Computed values

PrHoH2Br4 [P-6m2] by r2SCAN+rVV10 => conduction-band density-of-states effective mass 6.9 m0, effective density of states for electrons at room temperature 4.6e+20 cm⁻³, splitting between the lowest and second-lowest conduction bands 0.00 eV, mh 3.0 m0, mh* (DOS) 3.5 m0, effective DOS Nv (T = 300 K) 1.6e+20 cm⁻³
MoScO₄Cl [C2/m] by r²SCAN => conduction-band density-of-states effective mass 2.3 m0, effective density of states for electrons at room temperature 8.9e+19 cm⁻³, splitting between the lowest and second-lowest conduction bands 0.16 eV, mh 8.6 m0, mh* (DOS) 11 m0, effective DOS Nv (T = 300 K) 9.3e+20 cm⁻³
V₂OF₅ [P1] by r2SCAN+U => conduction-band density-of-states effective mass 12 m0, effective density of states for electrons at room temperature 1e+21 cm⁻³, splitting between the lowest CB and the next like-spin CB 0.06 eV, energy offset to the CBM of the other spin channel 0.09 eV, mh 19 m0, mh* (DOS) 11 m0
HfThN₂Te [P2₁/m] by r²SCAN => conduction-band density-of-states effective mass 1.7 m0, effective density of states for electrons at room temperature 5.4e+19 cm⁻³, splitting between the lowest and second-lowest conduction bands 0.00 eV, mh 0.65 m0, mh* (DOS) 1.3 m0, effective DOS Nv (T = 300 K) 3.7e+19 cm⁻³